DFT results

r²SCAN run on Pd2CuIn (P4/mmm) finished: basal-plane resistivity due to electron-phonon scattering at 300 K = 9.804 micro-ohm cm, c-axis electron-phonon resistivity at 300 K = 5.596 micro-ohm cm, electron-phonon interaction constant lambda = 0.166, electron mean free path at 300 K = 23.75 nm
r²SCAN run on Ge2TaTi3 (P-3m1, trigonal) finished: basal-plane resistivity due to electron-phonon scattering at 300 K = 74.66 micro-ohm cm, c-axis electron-phonon resistivity at 300 K = 27.81 micro-ohm cm, electron-phonon interaction constant lambda = 0.403, electron mean free path at 300 K = 3.889 nm
r²SCAN run on AlGaHf (P4/nmm, tetragonal) finished: basal-plane resistivity due to electron-phonon scattering at 300 K = 24.35 micro-ohm cm, c-axis electron-phonon resistivity at 300 K = 19.71 micro-ohm cm, electron-phonon interaction constant lambda = 0.321, electron mean free path at 300 K = 8.714 nm
r²SCAN run on AgAu2BaCa (I-4m2, tetragonal) finished: basal-plane resistivity due to electron-phonon scattering at 300 K = 25.21 micro-ohm cm, c-axis electron-phonon resistivity at 300 K = 13.65 micro-ohm cm, electron-phonon interaction constant lambda = 0.273, electron mean free path at 300 K = 11.27 nm
r²SCAN run on C3Nb3Ta2V (P3m1, trigonal) finished: basal-plane resistivity due to electron-phonon scattering at 300 K = 26.73 micro-ohm cm, c-axis electron-phonon resistivity at 300 K = 28.07 micro-ohm cm, electron-phonon interaction constant lambda = 0.219, electron mean free path at 300 K = 11.93 nm
GGA-PBEsol run on BaAuGe (P-6m2) (remark: doubtful: two programs disagree under PBEsol) finished: basal-plane resistivity due to electron-phonon scattering at 300 K = 69.34 micro-ohm cm, c-axis electron-phonon resistivity at 300 K = 492.4 micro-ohm cm, electron-phonon interaction constant lambda = 1.394
r²SCAN run on AlPtY (P-62m, hexagonal) finished: basal-plane resistivity due to electron-phonon scattering at 300 K = 76.85 micro-ohm cm, c-axis electron-phonon resistivity at 300 K = 24.75 micro-ohm cm, electron-phonon interaction constant lambda = 0.507, electron mean free path at 300 K = 3.917 nm
GGA-PBEsol run on AsIn2N (P3m1, trigonal) finished: basal-plane resistivity due to electron-phonon scattering at 300 K = 50.74 micro-ohm cm, c-axis electron-phonon resistivity at 300 K = 91.17 micro-ohm cm, electron-phonon interaction constant lambda = 0.304, electron mean free path at 300 K = 9.228 nm